Computed values

AM05 run on hcp yttrium finished: unit cell volume (2 atoms) = 63.49 Å³, volume per atom = 31.75 Å³
DFT-r2SCAN run on TiNbN (P3m1, no. 156) finished: unit cell volume (Z = 1) = 38.86 Å³
DFT-r2SCAN run on InBiS2 (R3m, no. 160) finished: unit cell volume (hexagonal axes) = 332.9 Å³, number of formula units Z = 3
DFT-r2SCAN run on SrCu4As3 (P4/mmm) finished: unit cell volume (Z = 1) = 138.4 Å³
PET-OMat-S (machine-learned potential) run on GaBAs2 (R3m, no. 160) finished: unit cell volume (hexagonal axes) = 224.2 Å³, number of formula units Z = 3
SevenNet-0 (machine-learned potential) run on WNi3Ga2 (P4/mmm, no. 123) (remark: doubtful: it relaxed to a cell whose proportions differ from the given one's by over 8%) finished: unit cell volume (Z = 1) = 75.79 Å³
WC run on CoPt4Ni3 (I4/mmm) finished: unit cell volume (Z = 2) = 208.0 Å³
WC run on TaNbP2 (Imm2) finished: unit cell volume = 124.8 Å³, number of atoms in the cell = 8, volume per atom = 15.61 Å³
SevenNet-l3i5 (machine-learned potential) run on CrMnAs2 (P-3m1, no. 164) finished: unit cell volume (4 atoms) = 65.31 Å³, volume per atom = 16.33 Å³
DFT-PBEsol run on La2Zn3In5 (C2) finished: unit cell volume (Z = 2) = 469.1 Å³
DFT-PBEsol run on Ni3AgCu4 (Pmm2, no. 25) finished: unit cell volume (8 atoms) = 92.90 Å³, volume per atom = 11.61 Å³
DFT (LDA) run on ordered Ba0.25Sr0.75O (Pm-3m, no. 221) finished: unit cell volume (8 atoms) = 138.8 Å³
r2SCANh run on SrMgGe (Pnma) finished: unit cell volume = 308.3 Å³, number of atoms in the cell = 12
r2SCAN+U run on iron cobaltite (Imma, no. 74) finished: unit cell volume = 283.4 Å³, number of atoms in the cell = 28
SOGGA11 run on BaPdSi2 (R-3m, no. 166) finished: unit cell volume (hexagonal axes, Z = 3) = 279.3 Å³
MACE-MPA-0 (machine-learned potential) run on ErNbO2 (R-3m, no. 166) finished: unit cell volume (hexagonal axes) = 147.4 Å³, number of formula units Z = 3